Simulation summary

| formula | symmetry | functional | result |
|---|---|---|---|
| CsYCdSe₃ | Cmcm | revTPSS | volume of the unit cell 763.7 Å³; number of formula units Z 4 |
| InAlO₃ | R3m | PBE | unit-cell volume (hexagonal axes, Z = 3) 169.9 Å³ |
| Hf2PtPd | Cmmm | r2SCAN | cell volume V (Z = 2) 144.2 Å³; volume per atom 18.03 Å³ |
| InGa2AlSb4 | I-42m | HSE06 | unit-cell volume 487.6 Å³; number of formula units Z 2 |
| Rh2Sn3 | P63/mmc | r2SCAN | cell volume V (Z = 2) 204.1 Å³; volume per atom 20.41 Å³ |
| Ag₂MgSiS₂Se₂ | C2 | r2SCAN | cell volume V (16 atoms) 371.9 Å³ |
| Hg₃Mg₅S₇Se | P3m1 | PBEsol | conventional cell volume 385.3 Å³; number of formula units Z 1 |
| Heusler Co₂MnGa | - | PBEsol | unit-cell volume 178.3 Å³; number of atoms in the cell 16 |